DFT results

With r²SCAN, of the electrons alone, at long wavelengths, we obtain for Ga2Te5 [#87] a birefringence of 0.643 and a refractive index of 3.610.
With r²SCAN, of the electrons alone, at long wavelengths, we obtain for Pb3IBrF4 [I4mm] a birefringence of 0.244 and a refractive index of 2.170.
Calculations on Na2O2 [#205] with r²SCAN, of the electrons alone, at long wavelengths yield a birefringence of 0.000 and a refractive index of 1.511.
With HSE06, of the electrons alone, at long wavelengths, we obtain for Cs2TiW3O12 [#166] a birefringence of 0.006 and a refractive index of 2.208.
Calculations on CsPbI3 [#63] with r²SCAN, of the electrons alone yield a birefringence of 0.230 and a refractive index of 2.176. When CsPbI3 (phase not stated) is measured, the refractive index is 2.46 (at 435 nm).
Calculations on hexagonal BaCl2 with r²SCAN, of the electrons alone yield a birefringence of 0.021 and a refractive index of 1.767. As measured, BaCl2 (α, Pnma) has a refractive index of 1.73 (at 589 nm).
With r²SCAN, of the electrons alone, at long wavelengths, we obtain for BiAsTeS2 [#160] a birefringence of 1.150 and a refractive index of 4.330.
With r²SCAN, of the electrons alone, at long wavelengths, we obtain for AgC2N3 [#152] a birefringence of 0.641 and a refractive index of 1.960.
With r²SCAN, of the electrons alone, we obtain for NbS2ICl [#2] a birefringence of 0.477 and a refractive index of 2.392.
Calculations on Rb2KBiF6 [Fm-3m] with HSE06, of the electrons alone, at long wavelengths yield a birefringence of 0.000 and a refractive index of 1.430.
With r²SCAN, of the electrons alone, we obtain for NbOCl2 [#5] a birefringence of 0.593 and a refractive index of 2.172.
Calculations on LiSrN [Pnma] with r²SCAN, of the electrons alone yield a birefringence of 0.015 and a refractive index of 2.390.
With HSE06, of the electrons alone, at long wavelengths, we obtain for LaBi3O4Cl4 [Amm2] a birefringence of 0.232 and a refractive index of 2.178.
Calculations on NaY(O2)2 [Fddd] with HSE06, of the electrons alone, at long wavelengths yield a birefringence of 0.186 and a refractive index of 1.698.
Calculations on KBiTi2O6 [#146] with HSE06, of the electrons alone, at long wavelengths yield a birefringence of 0.245 and a refractive index of 2.270.
With r²SCAN, of the electrons alone, at long wavelengths, we obtain for PbBiScSe4 [#10] a birefringence of 0.116 and a refractive index of 3.729.
Calculations on CsLaS2 [R-3m] with r²SCAN, of the electrons alone, at long wavelengths yield a birefringence of 0.165 and a refractive index of 2.108.
Calculations on NaBeF3 [P212121] with r²SCAN, of the electrons alone, at long wavelengths yield a birefringence of 0.008 and a refractive index of 1.339.
Calculations on Ba5Se3Cl4 [#166] with r²SCAN, of the electrons alone yield a birefringence of 0.065 and a refractive index of 1.941.
With r²SCAN, of the electrons alone, at long wavelengths, we obtain for MgAl2Se4 [R-3m] a birefringence of 0.058 and a refractive index of 2.297.
With r²SCAN, of the electrons alone, at long wavelengths, we obtain for NaPbP [#186] a birefringence of 0.577 and a refractive index of 3.215.
Calculations on Cs2PbClF3 [#107] with r²SCAN, of the electrons alone, at long wavelengths yield a birefringence of 0.001 and a refractive index of 1.623.
With r²SCAN, of the electrons alone, at long wavelengths, we obtain for Sr4Sb2O [#107] a birefringence of 0.089 and a refractive index of 2.679.
Calculations on Be(N3)Cl [P2/c] with r²SCAN, of the electrons alone, at long wavelengths yield a birefringence of 0.281 and a refractive index of 1.712.
Calculations on Na3PO4 [#62] with r²SCAN, of the electrons alone, at long wavelengths yield a birefringence of 0.004 and a refractive index of 1.470. As measured, Na3PO4 (P-421c) has a refractive index of 1.493 (at 589 nm, least principal value).
With r²SCAN, of the electrons alone, at long wavelengths, we obtain for Cs2HfP2 [#72] a birefringence of 0.725 and a refractive index of 2.345.
Calculations on SbTeI [#160] with HSE06+D3, of the electrons alone, at long wavelengths yield a birefringence of 0.762 and a refractive index of 3.550.
With r²SCAN, of the electrons alone, at long wavelengths, we obtain for Cs2TeI4 [#123] a birefringence of 0.403 and a refractive index of 1.923.
Calculations on UV2O8 [#62] with r²SCAN, of the electrons alone, at long wavelengths yield a birefringence of 0.132 and a refractive index of 2.100.
With HSE06, of the electrons alone, at long wavelengths, we obtain for K2Pd(CN)4 [#14] a birefringence of 0.195 and a refractive index of 1.497.
With r²SCAN, of the electrons alone, at long wavelengths, we obtain for BiScTe3 [#12] a birefringence of 0.882 and a refractive index of 3.785.
With r²SCAN, of the electrons alone, at long wavelengths, we obtain for Hf3Cl10 [#2] a birefringence of 0.862 and a refractive index of 2.031.